Simulation summary

r2SCAN with HSE06 band edges run on HfO₂/Ca₃Ni interface (remark: a learned potential made the glass; doubtful) finished: EF − Ev at the interface = 4.61 eV